{"compound": "ScThN2", "space_group": "R-3m", "method": "r2SCAN", "unit cell volume (hexagonal axes) [Å³]": 172.7, "number of formula units Z": 3, "volume per atom [Å³]": 14.39}
{"compound": "La8CoAu2", "space_group": "C2/m", "method": "r2SCAN", "unit cell volume [Å³]": 667.0, "number of formula units Z": 2, "volume per atom [Å³]": 30.32}
{"compound": "CrMn2Al5", "space_group": "I4/mmm", "method": "r2SCAN", "remark": "doubtful", "unit cell volume [Å³]": 229.0, "number of atoms in the cell": 16}
{"compound": "Na2LiTlI4", "space_group": "Cmmm", "method": "LDA", "unit cell volume (Z = 2) [Å³]": 496.6}
{"compound": "Y2PN2", "space_group": "I4/mmm", "method": "BEEF-vdW", "unit cell volume (Z = 2) [Å³]": 173.7}
{"compound": "GeSe", "space_group": "Cmc2_1", "method": "r²SCAN+D4", "unit cell volume [Å³]": 193.4, "number of atoms in the cell": 8}
{"compound": "Hf5Sn3", "space_group": "P6_3/mcm", "method": "PBE", "unit cell volume [Å³]": 354.4, "number of formula units Z": 2}
{"compound": "Cs2BaPtO4", "space_group": "I-4m2", "method": "r2SCAN", "unit cell volume (16 atoms) [Å³]": 326.3}